Computed values

r2SCAN+D3(BJ) gives an atomically thin sheet of Pd$_5$BiSe$_2$ [#139] (1-layer-thick film) a cleavage energy of 0.7 J m-2. r2SCAN+D3(BJ) gives an atomically thin sheet of β-arsenic(III) telluride [#166] (3-layer-thick film) a cleavage energy of 0.4 J m-2. rev-vdW-DF2 predicts that a sheet of PtNb2S6 [C2/m] (2 layers) has a cleavage energy of 0.4 J m-2. rVV10 predicts that an atomically thin sheet of MoSTe [#59] (2-layer-thick film) has a cleavage energy of 0.5 J m-2. PET-MAD-S 1.6+D3(BJ) (machine-learned potential) predicts that an atomically thin sheet of CdAlCl$_4$ [#2] (2-layer-thick film) has a cleavage energy of 0.2 J m-2. r2SCAN+D3(BJ) predicts that an atomically thin sheet of ordered GaSe$_{0.5}$S$_{0.5}$ [#8] (2-layer-thick film) has a cleavage energy of 0.3 J m-2. r2SCAN+D3(BJ) predicts that an atomically thin sheet of zirconium(I) chloride (ZrCl) [#164] (1-layer-thick film) has a cleavage energy of 0.3 J m-2. r2SCAN+rVV10 gives an atomically thin sheet of Pt$_3$TeS$_4$Se [#146] (2-layer-thick film) a cleavage energy of 0.5 J m-2. r2SCAN+D3(BJ) predicts that an atomically thin sheet of AuHS [#39] (1-layer-thick film) has a cleavage energy of 0.4 J m-2. rVV10 predicts that an atomically thin sheet of Y$_2$CBr$_2$ [#166] (2-layer-thick film) has a cleavage energy of 0.3 J m-2. PET-OMat-S+D3(BJ) (machine-learned potential) predicts that an atomically thin sheet of DySI [#59] (2-layer-thick film) (remark: not the ground state) has a cleavage energy of 0.2 J m-2. rVV10 predicts that an atomically thin sheet of ordered BiSbS$_{1.5}$Te$_{1.5}$ [#10] (2-layer-thick film) has a cleavage energy of 0.4 J m-2.